First-principles data

WC gives Hf2ZrTi3Al6 (C2/m) (remark: doubtful: it includes the strain energy of another functional's geometry) an enthalpy of mixing ΔH_mix from the P4/mmm end members HfTiAl2 and ZrTiAl2 of 0.099 meV per atom.